| Crystal | Symmetry | Functional | Result |
|---|---|---|---|
| W₂S₃Te | Imm2 | LDA | cell volume V 461.1 Å³; number of formula units Z 4 |
| KAlSe2 | I-42d | r2SCAN+rVV10 | cell volume V (16 atoms) 447.0 Å³ |
| RbLaSi(CN₂)₄ | I4̄ | r2SCAN+rVV10 | cell volume V (Z = 2) 479.7 Å³ |
| MoIr₂Co | Amm2 | MS-B86bl | cell volume V 215.7 Å³; number of formula units Z 4 |
| Hg₅S₂SeTe₂ | I4̄m2 | PET-OMat-S+D3(BJ) (machine-learned potential) | cell volume V 603.6 Å³; number of formula units Z 2; volume per atom 30.18 Å³ |
| ScNi4Al3 | R-3m | r²SCAN | cell volume V (hexagonal axes) 304.1 Å³; number of atoms in the cell 24 |
| ScGaN2 | Cm | r²SCAN | cell volume V 199.9 Å³; number of formula units Z 4; volume per atom 12.49 Å³ |
| YGaAl₂O₆ | R3 | r²SCAN | cell volume V (hexagonal axes, Z = 3) 299.9 Å³ |
| NaAuTe | P6₃mc | HSE12s | cell volume V 161.0 Å³; number of atoms in the cell 6 |
| Nb₃Mo₂Cu | P4/mmm | HSE | cell volume V 96.14 Å³; number of formula units Z 1 |
| LiFe₂Cl₆ | C2 | r2SCAN+U+rVV10 | cell volume V 850.7 Å³; number of atoms in the cell 36 |
| AgHgPS4 | I-4 | HSE | cell volume V (14 atoms) 347.6 Å³; volume per atom 24.83 Å³ |
| CuAgBr₂ | P4̄m2 | GFN1-xTB (tight binding) | cell volume V (Z = 1) 111.1 Å³ |
| Ga₂Al₂AsSb₃ | P3m1 | PET-OMat-S (machine-learned potential) | cell volume V 229.2 Å³; number of atoms in the cell 8 |
| In₂AlGaO₆ | R3 | MACE-MPA-0 (machine-learned potential) | cell volume V (hexagonal axes) 335.5 Å³; number of formula units Z 3; volume per atom 11.18 Å³ |
| ZnAs₂O₃Cl₂ | Pnma | r2SCAN+D4 | cell volume V (Z = 4) 558.4 Å³ |
| Sc2BaSnO6 | R3 | MACE-MPA-0 (machine-learned potential) | cell volume V (hexagonal axes, Z = 3) 417.9 Å³ |
| yttrium orthotantalate | P2₁ | GGA-PBE | cell volume V 144.4 Å³; number of formula units Z 2 |
| Rb2PoCl6 | Fm-3m | r²SCAN | cell volume V 1130 Å³; number of atoms in the cell 36; volume per atom 31.39 Å³ |
| copper strontium tin selenide | Ama2 | r2SCAN+rVV10 | cell volume V (32 atoms) 787.5 Å³; volume per atom 24.61 Å³ |
| Mo₄TeS₇ | R3m | r2SCAN+rVV10 | cell volume V (hexagonal axes) 692.3 Å³; number of formula units Z 3; volume per atom 19.23 Å³ |
| Au₁₂In₃Sn | P4/mmm | r2SCAN+rVV10 | cell volume V (16 atoms) 291.3 Å³ |
| CaTa₇O₉ | P4/mmm | MACE-MPA-0 (machine-learned potential) | cell volume V (Z = 1) 218.7 Å³; volume per atom 12.86 Å³ |
| ScInGaCrO₆ | R3 | HSE | cell volume V (hexagonal axes) 325.8 Å³; number of atoms in the cell 30; volume per atom 10.86 Å³ |
| Na₂AgCoCl₆ | P3̄m1 | r²SCAN | cell volume V 256.7 Å³; number of formula units Z 1 |
| ScAsSe₃ | P2₁/m | HSE | cell volume V 248.4 Å³; number of atoms in the cell 10 |
| MnFeGe3 | P3m1 | GGA-PBE | cell volume V 74.50 Å³; number of atoms in the cell 5 |
| HgBe7S6Se2 | P3m1 | GGA-PBEsol | cell volume V 257.7 Å³; number of formula units Z 1; volume per atom 16.10 Å³ |
| TaRuGe | Ima2 | GGA-PBE | cell volume V 559.1 Å³; number of atoms in the cell 36 |
| CsKRhF₆ | P3m1 | GGA-PBEsol | cell volume V 156.1 Å³; number of formula units Z 1; volume per atom 17.34 Å³ |
| Fe2Ru3Ni3 | Pmmm | PET-OMat-S (machine-learned potential) | cell volume V 97.49 Å³; number of formula units Z 1; volume per atom 12.19 Å³ |
| GeSi₃ | P3m1 | r²SCAN | cell volume V 82.86 Å³; number of atoms in the cell 4 |